Calculated properties

We ran GGA-PBEsol on Au2O3 (digold trioxide) (space group Fdd2, no. 43) and found that its volume of the conventional unit cell is 524.6 Å³ and its number of formula units Z is 8.